Simulation summary

## Hf6Si2P (space group P-62m)
r²SCAN results
permittivity at 633 nm (ε1): 1.3
permittivity at 633 nm (ε2): 32